## Sr5Si3 in I4/mcm
DFT (r2SCAN) results
conventional cell volume: 1035 Å³
number of atoms in the cell: 32
volume per atom: 32.35 Å³

## C24H10Cr2F4O10P2 in P-1
r2SCAN+rVV10 results
volume of the conventional unit cell (Z = 1): 644.3 Å³